Calculated properties

CrZr6I12 [R-3]
functional: r2SCAN+rVV10
theoretical VBM–CBM gap: 1.06 eV

LiLa₂FeO₆ [R3̄]
functional: r2SCANh
remark: not the ground state
theoretical VBM–CBM gap: 2.27 eV

Y₂FeSi₂ [C2/m]
functional: HSE06
theoretical VBM–CBM gap: 0.00 eV

Zn₂In₂Ga [P4/mbm]
functional: r²SCAN
theoretical VBM–CBM gap: 0.00 eV

K₂CuIn₃Se₆ [C2/c], r2SCAN+rVV10 optimized structure
functional: PBE0
theoretical VBM–CBM gap: 2.50 eV

CuSc₅Se₄ [I4/m]
functional: r²SCAN
theoretical VBM–CBM gap: 0.00 eV

TlIn7S8 [R3m]
functional: HSE06
theoretical VBM–CBM gap: 1.44 eV

ordered In₀.₇₅Ga₀.₂₅Se₀.₇₅S₀.₂₅ [Cm]
functional: PBE0-1/3
theoretical VBM–CBM gap: 2.12 eV